Computed values

- D024 ZrPd3 (space group P6_3/mmc): PBEsol conventional cell volume 250.2 Å³, number of formula units Z 4
- MgRu2Al3 (space group P4/mmm): LDA volume of the unit cell (6 atoms) 86.13 Å³, volume per atom 14.36 Å³
- NaCl-type NpSb: HSE06 unit cell volume 241.8 Å³, number of formula units Z 4
- HfZrO4 (space group P21/m): SevenNet-l3i5+D3(BJ) (machine-learned potential) unit-cell volume 135.2 Å³, number of atoms in the cell 12
- HgB2C8N8 (space group P-3m1): HSE06+D3 conventional cell volume 316.6 Å³, number of formula units Z 1
- U2Ni2Sn (space group P4/mbm): PET-OMat-S (machine-learned potential) unit cell volume (10 atoms) 186.1 Å³, volume per atom 18.61 Å³
- Ga3SnTe4 (space group C2/m): r2SCAN+rVV10 cell volume V (32 atoms) 1029 Å³, volume per atom 32.16 Å³
- BS (space group P-3m1): LDA unit cell volume (4 atoms) 52.90 Å³
- CaWO4 (space group I41/a): PBEsol unit cell volume (24 atoms) 306.7 Å³, volume per atom 12.78 Å³
- In2GaP2As (space group Imm2): LDA unit cell volume 285.8 Å³, number of formula units Z 2, volume per atom 23.81 Å³
- Ca4ZnCoSi4O14 (space group P-4): r2SCAN+U unit cell volume 305.8 Å³, number of formula units Z 1, volume per atom 12.74 Å³
- In2Ga2AlSb5 (space group I-4m2): PBEsol conventional cell volume (20 atoms) 621.1 Å³
- MgGeAs2 (space group I-42d): SevenNet-0 (machine-learned potential) volume of the conventional unit cell (Z = 4) 408.5 Å³
- Si2ClF5 (space group I4mm): r²SCAN cell volume V (16 atoms) 331.7 Å³
- ordered Cd0.5Zn0.5Te (space group P3m1): PET-OMat-S+D3(BJ) (machine-learned potential) unit cell volume (4 atoms) 125.4 Å³
- Ca3Fe2(SeO3)6 (space group R-3c): r2SCAN+U cell volume V (hexagonal axes, 174 atoms) 2476 Å³
- HgIn2Se4 (space group I-4): HSE06+D3 unit-cell volume (14 atoms) 384.6 Å³
- Tl2AsBi (space group I-42d): PET-OMAD-S (machine-learned potential) conventional cell volume (Z = 4) 557.4 Å³, volume per atom 34.84 Å³
- CaHfN2 (space group R-3m): r²SCAN volume of the unit cell (hexagonal axes, 12 atoms) 190.9 Å³
- Fe7Co4Ni3 (space group Pm): EAM (force field) volume of the unit cell 159.2 Å³, number of atoms in the cell 14
- C12H10N2O7S2Zn2 (space group P-1): r2SCAN+rVV10 cell volume V 704.2 Å³, number of atoms in the cell 70
- Zn2Pd6B (space group Fm-3m): PET-MAD-S 1.6 (machine-learned potential) cell volume (36 atoms) 506.4 Å³
- BaTiV2O8 (space group C2/m): PBEsol conventional cell volume 365.2 Å³, number of atoms in the cell 24
- Rh4Fe (space group I4/mmm): PBEsol cell volume (Z = 2) 130.7 Å³
- Cd3MnTe4 (space group Pmn21): HSE06 conventional cell volume (Z = 2) 552.6 Å³
- In4AlP2N3 (space group Imm2): r²SCAN cell volume V (Z = 2) 359.6 Å³, volume per atom 17.98 Å³
- Ca2Au2AsP (space group Cm): r²SCAN cell volume V 262.4 Å³, number of formula units Z 2
- Ra3(AsO4)2 (space group R-3m): r²SCAN volume of the conventional unit cell (hexagonal axes, Z = 3) 659.9 Å³
- Sc2Zr2Ta7C9 (space group R-3m): r²SCAN conventional cell volume (hexagonal axes, Z = 3) 751.8 Å³
- Hg2CdS3 (space group Cmc21): r2SCAN+rVV10 unit cell volume 610.1 Å³, number of formula units Z 4
- CsMg4P3 (space group P4/mmm): LDA unit cell volume 190.9 Å³, number of atoms in the cell 8
- InSCl (space group P3m1): CHGNet 0.3.0+D3(BJ) (machine-learned potential) (remark: doubtful: it relaxed to a cell whose proportions differ from the given one's by over 8%) unit-cell volume (3 atoms) 82.78 Å³, volume per atom 27.59 Å³